Simulation summary

compound  space group  functional  result
C₁₄H₁₄N₂O₄  P1̄  r²SCAN+rVV10 shifted to the HSE06 gap  refractive index n (λ → ∞) 1.76; ε∞ 3.09; RI at 589 nm 1.80; zero-frequency electronic birefringence Δn(0) 0.420; birefringence at a wavelength of 589 nm 0.471; Abbe number 25
Heusler Li₂CaSn  -  r²SCAN  ΔHf -0.58 eV per atom